First-principles data

compound & method & mean coefficient of linear thermal expansion at T = 300 K [ppm/°C] & mode-averaged Grüneisen parameter at T = 300 K & heat capacity Cp at 300 K [J/(mol K)] & entropy at 298.15 K [J/(mol K)] & experimental value \\
\hline
antifluorite dimagnesium stannide (Mg2Sn) & PET-OMAD-S (machine-learned potential) & 17.09 & 1.417 & 72.54 & 108.15 & linear thermal expansion coefficient 16 10⁻⁶/K (300 K), Grüneisen parameter 1.27 (high-temperature value, thermal expansion), heat capacity 72.5 J/(mol K) (300 K), standard entropy 24.25 cal/(mol K) (298 K) \\